Calculated properties

Formula; Space group; System; Method; Remark; Result
SrAgScF6; P-31c; -; r²SCAN; -; "effective mass of conduction electrons within the a–b plane 0.64 mₑ; c-axis electron effective mass 0.71 mₑ"
InAl2P3; Imm2; at 4 GPa; r²SCAN; -; "lowest optical phonon frequency at Γ (imaginary shown as negative) 91.54 cm⁻¹; average κL at 300 K 36.20 W m-1 K-1; average lattice thermal conductivity of the isotopically pure crystal at 300 K 36.29 W m-1 K-1"
BePo; F-43m; -; PBEsol, with the gap widened to HSE06's; -; "high-frequency dielectric constant with the band gap corrected to the HSE06 value 8.3; static permittivity εs (HSE06-corrected band gap) 9.2"
MgCa2Sb2 (010); Cmc2_1, #36; terminated by Ca over Sb, from the bulk band edges; r2SCAN+rVV10; -; surface ionization potential (IP) 3.50 eV
CoLi2P2O7; C2/c, #15; -; r2SCAN+U; -; "maximum local spin magnetic moment μ_spin within a sphere 2.58 μB; average spin splitting within 1 eV below the valence band maximum 0.019 eV; mean spin-splitting energy over the first 1 eV of the unoccupied bands 0.001 eV; energy of the lowest competing magnetic order relative to the lowest altermagnetic order 0.0 meV per magnetic atom"
Co3N; P6322; -; r²SCAN; doubtful; mean atomic volume 9.5 Å³ per atom
Pnma LaScO3(100) on I-42d CuInS2(110); -; -; r2SCAN+rVV10 with HSE06 band edges; -; "barrier height for holes going from LaScO3 to CuInS2 -1.89 eV; barrier height for electrons going from CuInS2 to LaScO3 2.76 eV"
Ti2CAs; P6_3/mmc, #194; -; r²SCAN; -; "intraband plasma frequency 4.17 eV; rms band velocity at the Fermi level 3.70 ×10⁵ m/s; interconnect figure of merit ρλ 11.2 ×10⁻¹⁶ Ω m²; plasma frequency along the direction where it is lowest 3.72 eV; maximum plasma frequency 4.95 eV; product of resistivity and electron mean free path along the most favourable axis 7.43 ×10⁻¹⁶ Ω m²"
Zn2Ag3La; Cmcm, #63; -; r²SCAN; -; density of states at the Fermi energy 0.37 per eV per atom
PbSn2Ni3; R32, #155; -; PET-OMat-S (machine-learned potential); -; enthalpy of formation -0.13 eV/atom
ScAgCaS3; P2_1/m, #11; -; r²SCAN; -; "largest phonon frequency in the Brillouin zone 349 cm⁻¹; highest Γ-point LO phonon wavenumber 349 cm⁻¹; phonon band centre 185 cm⁻¹; Debye temperature from the mean phonon frequency 355 K; widest gap in the phonon density of states 0 cm⁻¹; phonon zero-point energy EZP 34.4 meV atom⁻¹"
SnZn6Y12; Im-3, #204; -; r²SCAN; -; EFG tensor eigenvalue Vzz for Sn 0.00 ×10²¹ V/m²
Mo4Te5S3; Cm; +3% shear strain between [001] and [010]; rVV10; -; "E(ε) − E(0) 3.433 meV atom⁻¹; shear stress τ 1.550 GPa"
RbLaHg2Br8; P-1; -; r2SCAN+rVV10; -; "average Bader volume of Rb 30.5 Å^3; average Bader volume of La 21.7 Å^3; average Bader volume of Hg 23.9 Å^3; average Bader volume of Br 39.1 Å^3"
La2AsTe; P6_3/mmc, #194; -; HSE06; -; electronic DOS in a window of about ±0.2 eV centered on the Fermi energy 0.438 states/eV per atom
Zn2Ni3Ti4; C2/m, #12; -; r²SCAN; -; enthalpy of formation -0.28 eV/atom
lanthanum(III) molybdate (La2Mo3O12); C2/c, #15; -; r²SCAN; -; elastic constant C46 0.8 GPa
MnCo5Ga6; Immm; -; r²SCAN; -; "EFG tensor eigenvalue Vzz for Mn -0.60 ×10²¹ V/m²; asymmetry parameter η of the Mn EFG tensor 0.64; modulus of the manganese nuclear quadrupole coupling e²Qq/h 4.76 MHz; highest nuclear quadrupole resonance frequency of manganese 1.34 MHz"
Zn2Cd3MgO6; Pm, #6; neutral O vacancy (V_O) (site 3 of 6), 24-atom cell, from the pure elements; r2SCAN+D4; -; E_f 2.89 eV
Sb2O3F3; R32, #155; -; r2SCAN+rVV10; -; "G 14 GPa; modulus of elasticity in tension 37 GPa"
K2NiF4-type CrSr2O4; -; -; r2SCAN+U; -; crystallographic density Dx 5.29 g/cm³
Rh2LaB2N (100); I4/mmm, #139; 5.8 Å film; r²SCAN; -; electronic DOS in a window of about ±0.2 eV centered on the Fermi energy 0.306 states/eV per atom
IrLaAs; I4_1md, #109; -; r²SCAN; -; "G 36 GPa; modulus of elasticity in tension 97 GPa"
NiPt5; C2/m; -; r²SCAN; -; "D(EF) with spin-orbit interaction 1.15 per eV per atom; cohesive energy with SOC 5.09 eV/atom"